monoclinic Sn₂NpNa₃Te₆ (#12) | r²SCAN+rVV10 | energy above hull: 22 meV/atom | cohesive energy: 3.34 eV/atom | states at Fermi level: 0.33 per eV per atom | unenhanced Sommerfeld coefficient: 9.2 mJ/(mol K²) | density: 5.76 g/cm³ | formation energy with spin-orbit coupling: -0.812 eV/atom
chalcopyrite copper gallium selenide (CuGaSe2) (#122) | r2SCAN | mean linear thermal expansion coefficient at 300 K: 8.821 10⁻⁶/K | mean Grüneisen parameter at 300 K: 1.049 | heat capacity at constant pressure at 300 K: 95.24 J/(mol K) | entropy at 298.15 K: 144.44 J/(mol K) [experiment: linear thermal expansion coefficient = 13 10⁻⁶/K (chalcopyrite, along a)]
hafnium aluminum oxynitride glass (Al/(Hf+Al) = 0.26, N/(N+O) = 0.34) | r²SCAN+rVV10 (remark: a learned potential made the glass) | vibrational entropy at 300 K: 2.29 k_B per atom | zero-point energy: 73.0 meV/atom
Fe2ZnC (R-3m) | r2SCAN | energy above hull: 184 meV/atom | cohesive energy: 4.43 eV/atom | states at Fermi level: 0.71 per eV per atom | unenhanced Sommerfeld coefficient: 6.72 mJ/(mol K²) | density: 7.44 g/cm³
monoclinic Bi₄Zn₂Sr₃ (#12) | r²SCAN+rVV10, harmonic | top of the phonon spectrum by r2SCAN: 150 cm⁻¹ | vibrational entropy at 298 K by r2SCAN: 435.6 J/(mol K) | most imaginary phonon (negative, or 0 if there is none) by r2SCAN: 0 cm⁻¹ | root-mean-square displacement of Zn along one axis at 0 K by r2SCAN with dispersion forces: 0.0526 Å | mean frequency of Zn's vibrations by r2SCAN: 111 cm⁻¹ | mean force constant of Zn by r2SCAN: 51 N/m
orthorhombic Ru₃Nb₂Zr (#65) | r2SCAN | energy above hull: 74 meV/atom | cohesive energy: 6.61 eV/atom | states at Fermi level: 0.95 per eV per atom | unenhanced Sommerfeld coefficient: 13.38 mJ/(mol K²) | density: 9.87 g/cm³
HfNb3O8 (R-3m) | PBEsol+DMFT | electronic heat capacity coefficient γ: 58.14 mJ/(mol K²)
β-MnO2 (P42/mnm) | PBEsol, harmonic | ratio of the lowest phonon gap's upper edge to its lower (1 if there is no gap) by PBEsol: 1 | zero-point energy by PBEsol: 78.8 meV per atom | vibrational entropy at 298 K by PBEsol: 41.4 J/(mol K) [experiment: standard entropy = 53 J/(mol K) (pyrolusite, 298 K)]